First-principles data

Q: What does r2SCAN+rVV10 give for Ba2SbTe5Zn (Cmc2_1)?
A: The volume of the conventional unit cell is 1261 Å³, the number of formula units Z is 4 and the volume per atom is 35.02 Å³.

Task: estimate the HSE06 result for Ga3NbV2 (C2/m).
Answer: unit cell volume 175.5 Å³, number of formula units Z 2 and volume per atom 14.63 Å³

Q: What does r²SCAN give for InPt6Sm (P4/mmm)?
A: The conventional cell volume is 271.8 Å³ and the number of formula units Z is 2.

Q: What does PBEsol give for ErSF (P4/nmm) (remark: not the ground state)?
A: The unit-cell volume is 93.56 Å³, the number of formula units Z is 2 and the volume per atom is 15.59 Å³.

Task: estimate the r²SCAN result for Au2P2Th (P-3m1).
Answer: unit cell volume 104.2 Å³ and number of formula units Z 1

Task: estimate the r²SCAN result for Na2O7Pd3 (C2/m).
Answer: unit cell volume (24 atoms) 302.6 Å³

Task: estimate the r²SCAN result for tetragonal FeMoO6Sr2 (I4/m).
Answer: unit cell volume 245.1 Å³ and number of formula units Z 2

Task: estimate the PET-OMAD-S (machine-learned potential) result for YScAs2 (R-3m).
Answer: unit cell volume (hexagonal axes, 12 atoms) 261.0 Å³

Q: What does PBEsol give for PtNiSi2 (P4mm)?
A: The volume of the conventional unit cell is 51.71 Å³ and the number of atoms in the cell is 4.

Q: What does rigid-ion Morse (force field) give for O4SiSn (Pmmm)?
A: The unit cell volume (12 atoms) is 122.0 Å³.

Q: What does PBEsol give for Cu2InBTe2Se2 (P1)?
A: The cell volume V (Z = 1) is 180.3 Å³ and the volume per atom is 22.53 Å³.

Q: What does r2SCAN+U give for Ni9O12Sc2 (C2/m)?
A: The cell volume V (Z = 2) is 450.8 Å³ and the volume per atom is 9.800 Å³.

Q: What does MACE-MPA-0 (machine-learned potential) give for Cu2O24P6TeTi3 (R3)?
A: The unit cell volume (hexagonal axes) is 1445 Å³ and the number of atoms in the cell is 108.

Q: What does MACE-MPA-0 (machine-learned potential) give for V6PdSi (Pm-3)?
A: The cell volume (8 atoms) is 105.6 Å³.

Q: What does r2SCAN+rVV10 give for Br6Rb2RhTl (Fm-3m)?
A: The volume of the conventional unit cell (Z = 4) is 1323 Å³.

Task: estimate the PET-MAD-S 1.6 (machine-learned potential) result for Ni2Sc2Sn (P4/mbm).
Answer: unit-cell volume 168.2 Å³, number of formula units Z 2 and volume per atom 16.82 Å³